Computed values

compound, space group, theory, remark, unit cell volume [Å³], number of atoms in the cell, volume per atom [Å³]
S, P3121, DFT-LDA, doubtful: it relaxed to a cell whose proportions differ from the given one's by over 8%, 58.96, 3, 19.65